First-principles data

| formula | space group | method | unit-cell volume [Å³] | number of formula units Z | volume per atom [Å³] |
|---|---|---|---|---|---|
| monoclinic KO3Cl | P21/m | PBEsol | 171.9 | 2 | 17.19 |